PBEsol run on BiInAu3 in P3m1 finished: cell volume V = 112.0 Å³, number of atoms in the cell = 5, volume per atom = 22.40 Å³